{"formula": "Zn₂STe", "sg": "I4̄2d", "xc": "r2SCAN", "volume of the conventional unit cell [Å³]": 379.5, "number of formula units Z": 4}
{"formula": "CoFe₂", "sg": "C2/m", "xc": "MEAM (force field)", "volume of the conventional unit cell (Z = 2) [Å³]": 69.87, "volume per atom [Å³]": 11.65}
{"formula": "Sr2ZnGa3", "sg": "Cm", "xc": "PBEsol", "conventional cell volume (Z = 2) [Å³]": 271.7, "volume per atom [Å³]": 22.65}
{"formula": "Au₂Ta", "sg": "P6₃/mmc", "xc": "r²SCAN+SOC", "unit cell volume [Å³]": 104.7, "number of formula units Z": 2}
{"formula": "NiAg8", "sg": "I4/mmm", "xc": "PET-OMat-S (machine-learned potential)", "unit cell volume (18 atoms) [Å³]": 305.8}
{"formula": "PtRbF₆", "sg": "R3̄m", "xc": "PET-MAD-S 1.6 (machine-learned potential)", "unit cell volume (hexagonal axes, Z = 3) [Å³]": 387.9, "volume per atom [Å³]": 16.16}
{"formula": "CsCaP3O9", "sg": "Pnma", "xc": "r2SCAN", "volume of the conventional unit cell [Å³]": 962.6, "number of atoms in the cell": 56}
{"formula": "Fe₃Bi₅O₁₂", "sg": "P1", "xc": "r²SCAN+rVV10", "unit cell volume (Z = 2) [Å³]": 599.6}
{"formula": "6H-ZnS", "sg": "P63mc", "xc": "r2SCAN", "unit-cell volume [Å³]": 234.6, "number of formula units Z": 6}
{"formula": "SnAuCu", "sg": "I4/mmm", "xc": "r2SCAN", "conventional cell volume (12 atoms) [Å³]": 217.1}
{"formula": "V5Ir", "sg": "Cmmm", "xc": "PET-MAD-S 1.6 (machine-learned potential)", "unit cell volume [Å³]": 159.5, "number of formula units Z": 2}
{"formula": "HgYTlTe₃", "sg": "Cmcm", "xc": "r2SCAN", "conventional cell volume (24 atoms) [Å³]": 804.5}
{"formula": "SbSeI", "sg": "Pnma", "xc": "optB86b-vdW", "cell volume [Å³]": 405.6, "number of formula units Z": 4}
{"formula": "Fe6O7F5", "sg": "C2", "xc": "r²SCAN+U", "cell volume (Z = 2) [Å³]": 392.8}
{"formula": "Co5Cu", "sg": "P-6m2", "xc": "EAM (force field)", "cell volume V (Z = 1) [Å³]": 67.42}
{"formula": "CrRbF₆", "sg": "R3̄", "xc": "PBEsol", "unit cell volume (hexagonal axes) [Å³]": 368.7, "number of atoms in the cell": 24}
{"formula": "SBr", "sg": "Aea2", "xc": "r²SCAN+D3(BJ)", "volume of the conventional unit cell [Å³]": 465.4, "number of atoms in the cell": 16}
{"formula": "Pt₂CaGeSi", "sg": "P4/nmm", "xc": "r2SCAN", "unit cell volume (Z = 2) [Å³]": 180.6}
{"formula": "Os₂USi₂", "sg": "I4/mmm", "xc": "r2SCAN", "unit cell volume (Z = 2) [Å³]": 166.7, "volume per atom [Å³]": 16.67}
{"formula": "AuNaTe", "sg": "F4̄3m", "xc": "HSE06", "unit cell volume [Å³]": 299.2, "number of atoms in the cell": 12}
{"formula": "TaAmBa₂O₆", "sg": "C2/m", "xc": "r2SCAN", "unit cell volume [Å³]": 314.0, "number of formula units Z": 2}
{"formula": "BaAgF₄", "sg": "I4/mcm", "xc": "PBE", "unit cell volume [Å³]": 442.3, "number of formula units Z": 4, "volume per atom [Å³]": 18.43}
{"formula": "InSrPb₂O₆", "sg": "Fm3̄m", "xc": "revPBE", "conventional cell volume (Z = 4) [Å³]": 709.2}
{"formula": "Cr₆TaGe₆", "sg": "P6/mmm", "xc": "r2SCAN", "volume of the unit cell (Z = 1) [Å³]": 175.4}